Computed values

[rev-vdW-DF2] full-Heusler Ru2SiTi: unit cell volume (16 atoms) = 213.1 Å³, volume per atom = 13.32 Å³
[PBEsol] AlTa5 in Cmmm, No. 65: unit cell volume (12 atoms) = 207.9 Å³
[r2SCAN] H2PtRb2 in I4/mmm, No. 139: unit cell volume (Z = 2) = 232.3 Å³
[r²SCAN+rVV10] GeIn2N4Zn in Pc, No. 7: unit cell volume (16 atoms) = 211.5 Å³, volume per atom = 13.22 Å³
[r²SCANh] PrY3H6 in P-3m1: unit cell volume (20 atoms) = 288.0 Å³, volume per atom = 14.40 Å³
[PET-OMat-S (machine-learned potential)] Ir2PdSi2 in P4/mbm, No. 127: unit cell volume (10 atoms) = 139.7 Å³
[PBE] fluorite O2Zr: unit cell volume (Z = 4) = 135.0 Å³
[PET-MAD-S 1.6 (machine-learned potential)] LiCu3 in I4/mmm: unit cell volume (Z = 2) = 92.36 Å³
[rigid-ion Morse (force field)] O4SiSn in Pmn2_1, No. 31: unit cell volume = 121.5 Å³, number of formula units Z = 2
[EAM (force field)] Zr3TiAg2Cu2 in I4mm: unit cell volume = 288.2 Å³, number of formula units Z = 2
[PBE] face-centered cubic Ru: unit cell volume (4 atoms) = 55.44 Å³
[r²SCAN+rVV10] PtSSe in C2/m, No. 12: unit cell volume = 256.4 Å³, number of atoms in the cell = 12
[PBEsol] CsPSn in P4/nmm, No. 129: unit cell volume (Z = 2) = 226.3 Å³
[MACE-MPA-0 (machine-learned potential)] AsAu6O8Sb in P23, No. 195: unit cell volume = 248.5 Å³, number of formula units Z = 1
[M06-SX] Rb2NaFeBr6 in Fm-3m (remark: not the ground state): unit cell volume = 1258 Å³, number of formula units Z = 4
[r2SCAN] Ca2Ag3Ga in Cm: unit cell volume (Z = 2) = 269.7 Å³